crystal & space group & case & theory & remark & result \\
\hline
CeV2 & #191 & - & HSE06 & - & DOS near EF (about ±0.2 eV) 1.078 states/eV per atom; average band velocity magnitude at EF 3.371 10⁵ m/s \\
MnAu4Mg3 & I4/mmm & - & PBEsol & - & DOS near EF (about ±0.2 eV) 0.342 states/eV per atom; spin polarization P close to the Fermi level -13.62 %; largest single-site spin moment (m_max) 3.812 μB \\
FeRh6Pd & #25 & - & HISS & not the ground state & DOS near EF (about ±0.2 eV) 0.346 states/eV per atom; spin polarization P close to the Fermi level -57.16 %; largest single-site spin moment (m_max) 3.605 μB \\
CaCrMnP2 & I-4m2 & -3% biaxial strain in the (100) plane & vdW-DF2 & - & DOS near EF (about ±0.2 eV) 0.489 states/eV per atom; spin polarization P close to the Fermi level 7.88 %; largest single-site spin moment (m_max) 1.662 μB \\